Simulation summary

r2SCAN run on paratellurite (TeO2) finished: volumetric mass density = 5.86 g/cm3, cohesive energy (E_coh) = 3.71 eV/atom [observed: density = 6.018 g/cm³ (paratellurite, X-ray), cohesive energy = 3.57 eV per atom (heats of formation)]
PBEsol run on ordered Cd0.75Zn0.25Se in Pc finished: volume = 26.7 Å3/atom